Computed values

Formula & Symmetry & Method & Sommerfeld coefficient γ [mJ/(mol K²)] \\
\hline
VPd$_2$ & C2/m & PBEsol+DMFT & 8.634 \\
ZrTi$_2$Te$_4$ & C2/m & PBEsol+DMFT & 18.109 \\